According to GGA-PBEsol, Pb3Tl2O5F2 [I4/mmm] has a unit cell volume (24 atoms) of 401.8 Å³.
At the r²SCAN level, Mg3CdS4 [R-3m] shows a unit cell volume (hexagonal axes) of 439.7 Å³, a number of atoms in the cell of 24 and a volume per atom of 18.32 Å³.
According to GGA-PBE, RbBaVSe4 [P21/m] has a unit cell volume (14 atoms) of 476.3 Å³ and a volume per atom of 34.02 Å³.
At the r²SCAN level, triclinic V<sub>2</sub>BeO<sub>6</sub> [P-1] shows a unit cell volume of 387.7 Å³ and a number of formula units Z of 2.
At the PET-OMAD-S (machine-learned potential) level, monoclinic SnSi<sub>4</sub>Ge<sub>2</sub>C<sub>3</sub> [Cm] shows a unit cell volume of 301.8 Å³, a number of atoms in the cell of 20 and a volume per atom of 15.09 Å³.
According to r²SCAN, orthorhombic PtY<sub>2</sub>GeH [Amm2] has a unit cell volume (Z = 2) of 182.3 Å³.
At the r²SCAN level, orthorhombic CrMnSe<sub>2</sub> [Pnnm] shows a unit cell volume (Z = 2) of 155.5 Å³ and a volume per atom of 19.44 Å³.
According to HSE, orthorhombic BaTeBr [Immm] has a unit cell volume of 480.3 Å³, a number of atoms in the cell of 12 and a volume per atom of 40.02 Å³.
At the r²SCAN level, cubic GaTa<sub>3</sub> [Pm-3n] shows a unit cell volume (Z = 2) of 137.5 Å³ and a volume per atom of 17.18 Å³.
According to PBE0, Na8GdGa5Ge6O24(BH4)2 [P-4] has a unit cell volume of 784.1 Å³ and a number of atoms in the cell of 54.
According to r²SCAN, orthorhombic Ni<sub>4</sub>CoTh [Amm2] has a unit cell volume of 166.0 Å³ and a number of atoms in the cell of 12.
At the rVV10 level, trigonal NbTaSSe<sub>3</sub> [P3m1] shows a unit cell volume (6 atoms) of 133.9 Å³.